DFT results

Formula & Space group & Theory & Result \\
\hline
WGe$_{4}$C$_{5}$ & R3m & PBEsol & unit cell volume (hexagonal axes) 362.1 Å³; number of formula units Z 3 \\
C$_{15}$H$_{12}$CdN$_{4}$O$_{4}$ & P-1 & r2SCAN+rVV10 & unit cell volume (72 atoms) 709.9 Å³; volume per atom 9.860 Å³ \\
Zr2N2Te & P-3m1 & PBE & unit cell volume (Z = 1) 84.55 Å³ \\
Cu$_{3}$V & Fm-3m & r2SCAN+rVV10 & unit-cell volume (Z = 4) 188.4 Å³; volume per atom 11.77 Å³ \\
Ag2InGaGeO6 & C2 & r²SCAN & volume of the unit cell (22 atoms) 298.8 Å³ \\
TiCu$_{3}$LiS$_{4}$ & P-43m & BEEF-vdW & volume of the unit cell (Z = 1) 170.3 Å³; volume per atom 18.92 Å³ \\
IrMnZr & Imma & r²SCAN & conventional cell volume 195.8 Å³; number of formula units Z 4; volume per atom 16.32 Å³ \\
Ca3Sn2GeTe6 & P1 & optB88-vdW & unit-cell volume (Z = 1) 395.0 Å³ \\